Within r2SCAN fit to orders, TlFeO2 [R32] (transition: Néel) is found to have a Weiss temperature θ from a fit to spin-configuration energies of -1957 K, a spin-wave bandwidth (total-energy mapping method) of 181 meV and a spin-wave velocity (total-energy mapping) of 63.2 km/s.

Within r2SCAN, CuTlIn2Ga [P4/nmm] (no spin) is found to have an E_form of 0.00 eV/atom.

ordered Ge0.5Si0.5C [P-4m2] was studied in LAK, where its volume per atom equals 11.4 Å³/atom.

Within DD-r2SCANH with spin-orbit coupling, LaYO2Te [Cmcm] is found to have a lowest direct band-to-band transition energy minus band gap in DD-r2SCANH of 0.03 eV.

Within PBEsol, BaBi3 [Pm-3m] is found to have a compression modulus of 46 GPa.

Within PBE, H in W (25 ppm vacancies, 500°C, −1 GPa) (remark: positive pressure is hydrostatic tension) is found to have a migration barrier of 0.160 eV and a binding energy of the trapping center of 1.30 eV.

Within PBE, ErIrGe3 [I4mm] (remark: 4f moments left out) is found to have a net spin moment of 0.00 Bohr magnetons per atom.

Rb3NiO3 [Amm2] was studied in r2SCAN, where its energetic preference for ferromagnetism over the lowest-lying alternative ordering equals -7 meV per magnetic atom.